Calculated properties

CaHoPd2 [No. 225]; PET-OMat-S (machine-learned potential) (remark: not the ground state); unit cell volume: 344.7 Å³; number of atoms in the cell: 16; volume per atom: 21.54 Å³
K2Ba5Pt4Zn4C12 [No. 164]; r²SCAN+rVV10; conventional cell volume (27 atoms): 536.0 Å³
C10H10BrNO3S [No. 2]; r²SCAN+rVV10; volume of the unit cell (Z = 2): 539.8 Å³
Pt2AlO6 [No. 58]; r²SCAN; unit cell volume (Z = 2): 187.0 Å³